{"formula": "BaSrSn6", "sg": "R-3m", "case": "119Sn Mössbauer spectrum", "xc": "r2SCAN", "⟨δ⟩ relative to CaSnO3 or SnO2 [mm/s]": 2.53}
{"formula": "AgInC4P2N2", "sg": "Cmm2", "xc": "r2SCAN", "orientationally averaged effective hole mass (harmonic average) [mₑ]": 2.197}
{"formula": "melt-quenched amorphous Ga0.3As0.05S0.65", "xc": "r2SCAN+rVV10", "remark": "a learned potential made the glass; this method failed its lab check; its conductivities tend to be low", "κAF(300 K) [W/m·K]": 0.250, "thermal diffusivity at room temperature [mm²/s]": 0.160}
{"formula": "Mn4S3Se", "sg": "Cm", "case": "on the lattice of Cd4S3Se", "xc": "PBEsol+DMFT", "maximum long-time d-shell magnetic moment in the paramagnetic phase [Bohr magnetons]": 4.843, "highest instantaneous on-site magnetic moment of the d electrons [Bohr magnetons]": 4.859}
{"formula": "Ba2Sr2Cd4Si3Ge", "sg": "I4mm", "xc": "r2SCAN", "DOS near EF (about ±0.4 eV) [states/eV per atom]": 0.169}
{"formula": "Ta8V", "sg": "I4/mmm", "xc": "r2SCAN+SOC", "DOS near EF (about ±0.4 eV) [states/eV per atom]": 1.405}
{"formula": "LaCuPO", "sg": "P4/nmm", "xc": "r2SCAN", "P 3p PDOS per atom integrated over occupied states": 4.0, "P 3p-band center vs. EF (occupied states) [eV]": -3.06, "O 2p PDOS per atom integrated over occupied states": 4.7, "O 2p-band center vs. EF (occupied states) [eV]": -3.41}
{"formula": "Ni6Cu5Si", "sg": "Cmmm", "xc": "r2SCAN", "maximum ρλ over the transport axes [×10⁻¹⁶ Ω m²]": 17.4}